- Y2TbTl3Te6 (C2/m, no. 12): r²SCAN+rVV10 hole mass (normal to the ab plane) 0.16 m_e, hole mass (along a) 0.27 m_e, hole mass (along b) 0.27 m_e
- Nb2Ta5C7 (R-3m, no. 166): HISS density of states within about 0.4 eV of the Fermi level 0.261 states/eV per atom
- Pd3AgTe6 (R3, no. 146): r²SCAN+rVV10 electrons per atom (filled shells, Ag 4d) 9.8, band centre from the Fermi level (filled shells, Ag 4d) -4.77 eV, electrons per atom (filled shells, Pd 4d) 9.2, band centre from the Fermi level (filled shells, Pd 4d) -3.72 eV, electrons per atom (filled shells, Te 5s) 1.9, band centre from the Fermi level (filled shells, Te 5s) -11.63 eV
- InTaHf2C2 (P6_3/mmc, no. 194): r²SCAN permittivity at 633 nm (ε1) 3.7, permittivity at 633 nm (ε2) 23
- VTe (P4/nmm, no. 129), at 600 K: r²SCAN+rVV10 cubic forces at classical thermal displacements percent of harmonic 23, four phonon percent of heat carrying phonons scattering 15, tunnelling percent of conductivity 1
- PtNi2Co2 (C2/m, no. 12): r²SCAN sizes of spin moments (with spin-orbit coupling, Co) 2.06 μB, sizes of spin moments (with spin-orbit coupling, Ni) 0.81 μB, sizes of spin moments (with spin-orbit coupling, Pt) 0.37 μB, net spin moment (with spin-orbit coupling) 5.72 μB per formula unit
- BiCa4SbI2 (P2/m, no. 10): r²SCAN+rVV10 nearest neighbours (Ca–Sb) 3.08 Å, nearest neighbours (Ca–Bi) 3.11 Å, nearest neighbours (Ca–I) 3.43 Å
- GaTi2SiN5 (C2/c): r²SCAN volume 10.6 Å³/atom
- YLa3Ca2O8 (Amm2, no. 38): PBEsol calculated band gap 2.44 eV
- HfMnO4 (P2/c), F substituting for O (next to 2 Hf and 1 Mn), 1 in 16: r²SCAN (remark: not the ground state) net spin moment of the cell 13 μB, largest spin moment on one atom 3.364 μB
- AlZr2C (R-3m, no. 166): r²SCAN mean Bader charge (Zr) 1.58 e, mean Bader charge (Al) -0.99 e, mean Bader charge (C) -2.17 e
- rocksaline MoMgN2, +2% biaxial strain in the (0001) plane: PBEsol calculated smallest direct gap 1.527 eV
- CrV3O9 (C2/c), (100) surface, ending in half a plane of Cr over O: r²SCAN+U filled surface states above valence top 0.37 eV, empty surface states below conduction bottom 0.23 eV, tensile surface stress averaged over directions 0.4 N/m
- InSb (Cmcm, no. 63), +4.5% shear strain between [010] and [100]: PBEsol (remark: doubtful) energy relative to the unstrained cell 5.009 meV/atom
- V2Ta2C3 (C2/m, no. 12): r²SCAN rms displacement along one axis at 298 K (Ta) 0.050 Å, rms displacement along one axis at 298 K (V) 0.053 Å, rms displacement along one axis at 298 K (C) 0.058 Å
- Ba10N5Cl4F (R-3m, no. 166): HSE06 calculated least direct gap 1.86 eV, calculated band gap with spin-orbit coupling 1.85 eV
- Ba2SbO2Se2 (I4/mmm, no. 139): r²SCAN absorption of a small sphere in water (400 to 700 nm) 5.0 μm²/μm³, absorption of a small sphere in water (700 to 1350 nm) 2.4 μm²/μm³
- AgNi4Hf (F-43m, no. 216): r²SCAN formation energy -0.32 eV/atom
- pyrochlore Pt2Lu2O7: r²SCAN onset of strong absorption (10 per μm) 3.187 eV, reflectance at 589 nm 22.84 %, refractive index at 589 nm 2.831, extinction coefficient at 589 nm 0.000, refractive index at 193 nm 1.837, extinction coefficient at 193 nm 1.251
- (100) AlCo2Ti2 surface (P4/mbm, no. 127), 6.8 Å film: LDA density of states within about 0.2 eV of the Fermi level 1.075 states/eV per atom
- CH4LiN3 (P21/c): r²SCAN+rVV10 energy above hull 10 meV/atom, cohesive energy 4.11 eV/atom, density 1.54 g/cm³
- FeCoRbF6 (P-1, no. 2): r²SCAN+U shifted to the HSE06 gap refractive index at long wavelengths 1.51, electronic permittivity 2.27, refractive index at 589 nm 1.53, birefringence at long wavelengths 0.021, birefringence at 589 nm 0.030, onset of direct absorption at 1 per μm 2.73 eV
- TiFe5Al4 (P4/mmm): r²SCAN volume 12.4 Å³/atom
- ZnP2S6 (C2/c, no. 15), S vacancy (VS), site 8f at 0.13 0.29 0.1: HSE06 (remark: further charges may be stable) transition level above valence band (+2/0) 0.93 eV, transition level below conduction band (+2/0) 2.11 eV
- La2Hf2O7(110) (Fd-3m)/W(110) (Im-3m) interface: r²SCAN+rVV10 (remark: this method missed its lab check) electronic permittivity of the film along the normal 4.34
- (0001) Ni3Si surface (P6_3/mmc, no. 194), no spin: r²SCAN surface energy 2.00 J/m2
- PaCe3K4S8 (R-3m, no. 166): r²SCAN+rVV10 nearest neighbours (Pa–S) 2.80 Å, nearest neighbours (Ce–S) 2.87 Å, nearest neighbours (K–S) 3.18 Å
- PdAg2SrCl6 (P1, no. 1): r²SCAN+rVV10 electron mass (at 11° from [1−10]) 1.8 m_e, electron mass (at 9° from c) 3.7 m_e, electron mass (at 32° from [11−1]) 13 m_e
- InNiCo2C (P4/mmm, no. 123): r²SCAN calculated band gap 0.00 eV
- stannite Cu2HgGeS4 (I-42m), Fe substituting for Ge, 1 in 4: PBEsol (remark: doubtful: the moment doesn't fit the electron count, so bands are partly filled on this k-mesh) calculated gap between filled and empty levels 0.000 eV
- U2PtCu3Si4 (P-4m2): r²SCAN electrons per atom (filled shells, U 6d) 2.9, band centre from the Fermi level (filled shells, U 6d) -3.39 eV, electrons per atom (filled shells, U 5f) 2.9, band centre from the Fermi level (filled shells, U 5f) -0.61 eV, electrons per atom (filled shells, Pt 5d) 9.0, band centre from the Fermi level (filled shells, Pt 5d) -4.41 eV
- PbPdO2 (Imma), electrons: HSE06+SOC highest power factor over relaxation time (300 K) 11 ×10¹⁰ W/(m K² s), highest power factor over relaxation time (600 K) 31 ×10¹⁰ W/(m K² s), highest power factor over relaxation time (900 K) 53 ×10¹⁰ W/(m K² s)